Sr4BiP2 (I-42d); r2SCAN+rVV10; mean Bader basin volume (Sr): 20.6 Å³; mean Bader basin volume (Bi): 50.9 Å³; mean Bader basin volume (P): 41.4 Å³
AlInAu2Sr (I-4m2); r²SCAN; shear modulus: 22.5 GPa; Young's modulus: 61.1 GPa; Poisson ratio: 0.36; density: 8.92 g/cm³; hydrostatic bulk modulus: 72.9 GPa; universal anisotropy index: 0.36
Rb2SrSnO4 (I-4); r²SCAN; theoretical band gap: 3.1 eV
Al9Ni3Y (R32); r²SCAN; electrons outside the atoms per formula unit: 0.54
KSeH (P21/m); r2SCAN+rVV10 shifted to the HSE06 gap; refractive index at long wavelengths: 1.78; electronic permittivity: 3.18; refractive index at 589 nm: 1.84; birefringence at long wavelengths: 0.025; birefringence at 589 nm: 0.016; Abbe number: 20
Ni4TbAs2 (P42/mnm); r²SCAN; interband ε2 (0.5 eV): 93; interband ε2 (0.75 eV): 54; interband ε2 (1 eV): 27; interband ε2 (1.25 eV): 24; interband ε2 (1.5 eV): 19; interband ε2 (2 eV): 14
SnPt4Y2Si3 (P-4m2); r²SCAN; plasma frequency: 5.01 eV; rms Fermi velocity: 5.84 ×10⁵ m/s; resistivity times mean free path: 11.9 ×10⁻¹⁶ Ω m²; lowest plasma frequency: 4.75 eV; highest plasma frequency: 5.14 eV; resistivity times mean free path along best axis: 11.0 ×10⁻¹⁶ Ω m²
Rb2SeO4 (Pnma); r²SCAN; electron Frohlich coupling: 4.54; electron polaron binding: 133 meV; electron polaron mass: 1.7 m_e; mean longitudinal polar phonon: 27 meV
Zr2WSi2 (P4/mbm); MACE-MPA-0 (machine-learned potential) (remark: without LO-TO splitting); highest zone-center phonon: 397 cm⁻¹
OsPbF6 (P-1); r²SCAN; electron mass (at 14° from [101]): 14 m_e
AlInP2 (I-42d), Mg-on-In substitution; HSE; transition level above valence band (0/-1): 0.05 eV; transition level below conduction band (0/-1): 2.30 eV
CsRb3Au2P2 (Pm); r2SCAN+rVV10; energy above hull: 6 meV/atom; cohesive energy: 2.81 eV/atom; density: 5.63 g/cm³; formation energy with spin-orbit coupling: -0.557 eV/atom